Simulation summary

At the r2SCAN+rVV10 level, Fe3Ni3Sb4 (P2/m) shows a volume of the unit cell of 1310 Å³ and a number of atoms in the cell of 80.

According to GGA-PBEsol, YScInN3 (Imm2) has a unit cell volume (12 atoms) of 152.6 Å³ and a volume per atom of 12.72 Å³.

According to HSE, Au5BiIn4 (P3m1) has a conventional cell volume (Z = 1) of 234.8 Å³.

At the PET-MAD-S 1.6+D3(BJ) (machine-learned potential) level, ordered W0.75Mo0.25S2 (Imm2) shows a unit-cell volume of 430.0 Å³ and a number of atoms in the cell of 24.